Simulation summary

According to r²SCAN+rVV10, C2H7N3S (#14) has a conduction-band effective mass at 7° from the c axis of 1.7 mₑ, a m_e* along b of 2.9 mₑ and a m_e* (7° from a*) of 7.6 mₑ. According to r2SCAN, CeMgPa2O8 (#119) has an electron mass m* in the basal (ab) plane of 15 mₑ and an electron effective mass along the c axis of 35 mₑ. According to r²SCAN+U, Li4CuCo5O12 (#12) has an electron effective mass along the a axis of 9.7 mₑ and a m_e* along b of 35 mₑ. According to r2SCAN, NpAm6O12 (#148) has an electron mass m* in the basal (ab) plane of 2.9 mₑ and an electron effective mass along the c axis of 2.9 mₑ. At the r²SCAN+rVV10 level, TlAlTe2 (C2/m) shows a m_e* along b of 0.21 mₑ, an effective electron mass m*_e (∥ [10−1]) of 0.23 mₑ and an electron effective mass at 7° from [101] of 0.32 mₑ. According to r²SCAN+rVV10, Na4AgBr5 (#71) has an electron effective mass along the a axis of 0.34 mₑ, a m_e* along b of 0.35 mₑ and an electron effective mass along the c axis of 0.42 mₑ. At the r2SCAN level, alpha-SrCN2 shows a m_e* along b of 0.52 mₑ, an electron effective mass along the c axis of 0.66 mₑ and an electron effective mass along the a axis of 0.93 mₑ. According to r²SCAN+rVV10, Cs2CaBr3Cl (Immm) has a m_e* along b of 0.38 mₑ, an electron effective mass along the a axis of 0.39 mₑ and an electron effective mass along the c axis of 0.42 mₑ. At the r²SCAN+rVV10 level, CrSCl (#160) shows an electron mass m* in the basal (ab) plane of 1.0 mₑ and an electron effective mass along the c axis of 1.4 mₑ. According to r²SCAN+rVV10, C10H12Cl2CuO6 (#15) has a m_e* along b of 1.3 mₑ and an electron effective mass along the c axis of 9.5 mₑ. At the r²SCAN+U level, CoAsO2Cl (P21/m) shows an electron m* at 4° relative to the a–b plane normal of 18 mₑ and a m_e* along b of 40 mₑ. At the r2SCAN level, akimotoite (MgSiO3) shows an electron mass m* in the basal (ab) plane of 0.40 mₑ and an electron effective mass along the c axis of 0.43 mₑ. According to r²SCAN+rVV10, Pb5Te4S (#166) has an electron mass m* in the basal (ab) plane of 0.20 mₑ and an electron effective mass along the c axis of 0.18 mₑ. According to r²SCAN+rVV10, Ba(PF6)2 (#115) has an electron mass m* in the basal (ab) plane of 0.67 mₑ and an electron effective mass along the c axis of 0.61 mₑ. According to r²SCAN+rVV10, In3AsSe3 (#31) has an electron effective mass along the a axis of 0.10 mₑ, an electron effective mass along the c axis of 0.13 mₑ and a m_e* along b of 0.13 mₑ. According to r2SCAN, YBi2TaO7 (#74) has an electron effective mass along the a axis of 0.44 mₑ, an electron effective mass along the c axis of 1.1 mₑ and a m_e* along b of 2.1 mₑ. At the r²SCAN+rVV10 level, Sn2Se3S (#6) shows an electron effective mass along the c axis of 0.32 mₑ, a m_e* along b of 0.46 mₑ and an electron effective mass along the a axis of 0.65 mₑ. At the r2SCAN level, Sc6PoO12 (R-3) shows an electron mass m* in the basal (ab) plane of 4.0 mₑ and an electron effective mass along the c axis of 8.0 mₑ. According to r²SCAN+U, melilite Sr2CoSi2O7 has an electron mass m* in the basal (ab) plane of 0.45 mₑ and an electron effective mass along the c axis of 0.50 mₑ. At the r²SCAN+rVV10 level, C12H14Cl2N2OS (#2) shows an effective mass of electrons at an angle of 12° to the crystallographic a axis of 6.9 mₑ and an effective electron mass at 19° to the b* axis of 24 mₑ. At the r²SCAN+rVV10 level, Cs2Cu2Sb2Se5 (#2) shows a m_e* (25° from a*) of 0.87 mₑ, an electron effective mass at 20° from [101] of 1.0 mₑ and an electron effective mass at 8° from the b axis of 3.5 mₑ. At the r²SCAN+U level, La3YFe4O12 (Pm) shows an electron effective mass along the c axis of 6.2 mₑ, a m_e* along b of 17 mₑ and an electron effective mass along the a axis of 34 mₑ. At the r²SCAN+rVV10 level, PdZrTe2 (P3m1) shows an electron mass m* in the basal (ab) plane of 0.74 mₑ and an electron effective mass along the c axis of 7.1 mₑ. At the r2SCAN level, alpha-Si3N4 shows an electron mass m* in the basal (ab) plane of 0.84 mₑ and an electron effective mass along the c axis of 0.84 mₑ. Experimentally, Si3N4 (amorphous) has an electron mass of 0.5 m_e (film, approximate value).